First-principles data

r2SCAN meta-GGA gives CaLaIr (Pnma) an average Bader charge of Ca of 1.29 e, an average Bader charge of La of 1.09 e and an average Bader charge of Ir of -2.38 e. r2SCAN meta-GGA predicts that NiHo4B14 (P4/mnc) has an average Bader charge of Ho of 1.71 e, an average Bader charge of Ni of -0.09 e and an average Bader charge of B of -0.48 e. r2SCAN+rVV10 predicts that LaTlK2Cl6 (P2_1/c) has an average Bader charge of K of 0.87 e, an average Bader charge of Tl of 0.75 e, an average Bader charge of La of 2.11 e and an average Bader charge of Cl of -0.77 e. r2SCAN meta-GGA gives Au3PdMg6 (P2_1/m) an average Bader charge of Mg of 1.55 e, an average Bader charge of Pd of -2.58 e and an average Bader charge of Au of -2.23 e.